First-principles data

Al7AgLa2 [#115] by r2SCAN → rigidity modulus 42.6 GPa, elastic modulus 108 GPa, lateral contraction ratio ν 0.26, ρ 4.51 g/cc, bulk modulus of elasticity 74.9 GPa, universal anisotropy factor A_U 0.13
CuCsO2 [#63] by r2SCAN+U → rigidity modulus 13 GPa, elastic modulus 34 GPa